DFT results

Q: What does MGGAC give for a (010) slab of InTiF5 (Imm2) (d_slab = 13.4 Å)?
A: The conduction band minimum below the vacuum level is 5.87 eV.

Task: estimate the DFT-r2SCAN result for Cs6RbSiAs7S15 (P1).
Answer: density 3.19 g/cm3, ΔE vs. competing phases 41 meV/atom and cohesive energy of the solid 3.25 eV/atom

Q: What does DFT-r2SCAN give for Hf2NiRh (P21/m)?
A: The average Bader volume of Hf is 14.0 Å^3, the average Bader volume of Ni is 17.3 Å^3 and the average Bader volume of Rh is 22.2 Å^3.

Q: What does r2SCAN + spin-orbit coupling give for positive charge carriers (holes) in MgSeO4 (Cmcm)?
A: The Seebeck coefficient S at T = 600 K and doping concentration 1e+18 cm⁻³ is 772 μV K⁻¹, the Seebeck coefficient S at T = 600 K and doping concentration 1e+19 cm⁻³ is 574 μV K⁻¹, the Seebeck coefficient S at T = 600 K and doping concentration 1e+20 cm⁻³ is 378 μV K⁻¹ and the Seebeck coefficient S at T = 600 K and doping concentration 1e+21 cm⁻³ is 196 μV K⁻¹.

Q: What does r2SCAN with HSE06 band edges give for F on O's site in Ba4Ti3O10 (Fmm2) (site 8c at 0 0.2 0.52, in the growth that favours it most)?
A: The defect formation energy at the valence band maximum (q = +1) is -3.45 eV and the defect formation energy at the valence band maximum (q = 0) is -0.08 eV.

Q: What does r2SCAN+rVV10 give for P-6m2 MoP(10-11) on F-43m NbFeSb(110)?
A: The shortest nearest-neighbor distance across the interface is 2.27 Å and the interface dipole (ID) is 0.34 eV.

Q: What does DFT-r2SCAN give for Ba2Au6GaGe (Immm)?
A: The density of states at the Fermi level with spin-orbit coupling is 0.30 per eV per atom.

Task: estimate the DFT-r2SCAN result for Sc5Ti (Cmmm).
Answer: volume 23.9 Å³ per atom

Q: What does r2SCAN with HSE06 band edges give for interstitial As in chernovite-(Y) (YAsO4) (in the growth limit that most favours this defect)?
A: The E_form (EF at midgap) is 4.35 eV.

Q: What does DFT-r2SCAN give for Sr3Zn4Ga4 (Immm)?
A: The ρλ along the worst axis is 25.4 ×10⁻¹⁶ Ω m².

Q: What does r2SCANh give for PtCd15Ge8Si8P32 (P-4)?
A: The volume is 21.5 Å³ per atom.

Task: estimate the r2SCAN+rVV10 result for Th3Bi4 (I-43d).
Answer: lattice vibrational free energy at 50 K 14 meV/atom, lattice vibrational free energy at 100 K 6 meV/atom, lattice vibrational free energy at 200 K -27 meV/atom, lattice vibrational free energy at 298 K -72 meV/atom, lattice vibrational free energy at 600 K -253 meV/atom and lattice vibrational free energy at 1000 K -555 meV/atom

Q: What does DFT-HSE06 give for Sn2SeS (Pmc21)?
A: The calculated smallest direct gap is 1.37 eV, the calculated energy gap including spin-orbit interaction is 0.86 eV and the calculated spin-orbit-corrected direct band-gap energy is 1.31 eV.

Task: estimate the DFT-r2SCAN result for InFeRh4Al2 (P4/mmm) (remark: not the ground state).
Answer: enthalpy of formation -0.72 eV/atom

Q: What does DFT-r2SCAN give for Li2Mg2PdCuSn2 (P-4m2)?
A: The bare conduction-electron plasma energy Ep is 4.93 eV, the minimum principal-axis bare plasma energy ħω_p,min is 4.50 eV, the ħω of the lowest plasmon is 1.40 eV, the transparency bandwidth above the plasmon resonance is 0.00 eV, the solar absorptance of an opaque sample is 46 % and the T_vis of a 10 nm film is 24 %.

Task: estimate the DFT-r2SCAN result for Ag2CuSiSe4 (I-4).
Answer: shortest Si–Se distance 2.29 Å, shortest Cu–Se distance 2.39 Å and shortest Ag–Se distance 2.61 Å